First-principles data

We ran r2SCAN with HSE06 band edges on a V_Sb center in trigonal HoLi3Sb2 in P-3m1 (in the growth that favours it most) (remark: further charges may be stable) and found that its formation energy with Fermi level at valence band top (charge +2) is 1.36 eV, its formation energy with Fermi level at valence band top (charge +1) is 0.76 eV and its formation energy with Fermi level at valence band top (charge 0) is 0.89 eV. When a Nd_Mg center in inverse spinel Mg2O4Sn in Imma (site 4e at 0 0.25 0.64, in the growth that favours it most) is calculated with r2SCAN with HSE06 band edges, the formation energy with Fermi level at valence band top (charge +1) is -1.73 eV and the formation energy with Fermi level at valence band top (charge 0) is 2.68 eV. We ran r2SCAN with HSE06 band edges on a F_O center in podlesnoite (BaC2Ca2F2O6) (site 16h at 0.2 0.16 0.13, in the growth that favours it most) and found that its formation energy with Fermi level at valence band top (charge +1) is -1.06 eV, its formation energy with Fermi level at valence band top (charge 0) is 2.65 eV and its formation energy with Fermi level at valence band top (charge -1) is 6.06 eV. When a H_i center in monoclinic Cu2Ga2STe3 in C2 (in the growth that favours it most) is calculated with r2SCAN+rVV10 with HSE06 band edges, the formation energy with Fermi level at valence band top (charge +1) is 1.33 eV, the formation energy with Fermi level at valence band top (charge -1) is 2.74 eV, the formation energy with Fermi level at valence band top (charge -2) is 4.71 eV and the formation energy with Fermi level at valence band top (charge -3) is 6.50 eV.